Simulation summary

Task: estimate the r2SCAN+rVV10 result for KZnPuCl6 [#163].
Answer: net spin moment 0.56 μB per atom